Within DFT (r2SCAN), Ir2Mo [Pnma] is found to have an Im ε_inter at ħω = 0.5 eV of 112, an Im ε_inter at ħω = 0.75 eV of 71, an Im ε_inter at ħω = 1 eV of 46, an Im ε_inter at ħω = 1.25 eV of 41, an Im ε_inter at ħω = 1.5 eV of 44 and an Im ε_inter at ħω = 2 eV of 42.
Within r2SCAN+rVV10, BiGeTe3 [P2_1/m] is found to have an Im ε_inter at ħω = 0.5 eV of 47, an Im ε_inter at ħω = 0.75 eV of 21, an Im ε_inter at ħω = 1 eV of 15, an Im ε_inter at ħω = 1.25 eV of 9.8, an Im ε_inter at ħω = 1.5 eV of 7.0 and an Im ε_inter at ħω = 2 eV of 23.
Al3PdZr2 [R-3m] was studied in DFT (r2SCAN), where its Im ε_inter at ħω = 3 eV equals 12 and its Im ε_inter at ħω = 5 eV equals 10.
Within DFT (r2SCAN), Zn3Ag3Mg [P6_3/m] is found to have an Im ε_inter at ħω = 0.5 eV of 66, an Im ε_inter at ħω = 0.75 eV of 48, an Im ε_inter at ħω = 1 eV of 67, an Im ε_inter at ħω = 1.25 eV of 31, an Im ε_inter at ħω = 1.5 eV of 17 and an Im ε_inter at ħω = 2 eV of 8.3.
SiTe (silicon monotelluride) [P-3m1] was studied in r2SCAN+rVV10, where its Im ε_inter at ħω = 3 eV equals 13 and its Im ε_inter at ħω = 5 eV equals 9.5.
Within DFT (r2SCAN), Zn2NbHf [P4/mmm] is found to have an Im ε_inter at ħω = 3 eV of 18 and an Im ε_inter at ħω = 5 eV of 7.6.
Within DFT (r2SCAN), Rh2Bi3 [P63/mmc] is found to have an Im ε_inter at ħω = 0.5 eV of 93, an Im ε_inter at ħω = 0.75 eV of 54, an Im ε_inter at ħω = 1 eV of 35, an Im ε_inter at ħω = 1.25 eV of 43, an Im ε_inter at ħω = 1.5 eV of 35 and an Im ε_inter at ħω = 2 eV of 17.
Within DFT (r2SCAN), Pt4Mg7Ca3 [C2/m] is found to have an Im ε_inter at ħω = 3 eV of 6.2 and an Im ε_inter at ħω = 5 eV of 3.4.
Ca2LaAg2Al7 [R-3m] was studied in DFT (r2SCAN), where its Im ε_inter at ħω = 3 eV equals 16 and its Im ε_inter at ħω = 5 eV equals 5.1.
Within DFT (r2SCAN), InZn2Mg5 [I4/mcm] is found to have an Im ε_inter at ħω = 3 eV of 5.5 and an Im ε_inter at ħω = 5 eV of 1.3.
AlCu4Ti [Cmmm] was studied in DFT (r2SCAN), where its Im ε_inter at ħω = 0.5 eV equals 22, its Im ε_inter at ħω = 0.75 eV equals 22, its Im ε_inter at ħω = 1 eV equals 25, its Im ε_inter at ħω = 1.25 eV equals 25, its Im ε_inter at ħω = 1.5 eV equals 28 and its Im ε_inter at ħω = 2 eV equals 21.
Within DFT (r2SCAN), Au3NiLa2Ge4 [P-4m2] is found to have an Im ε_inter at ħω = 3 eV of 12 and an Im ε_inter at ħω = 5 eV of 8.5.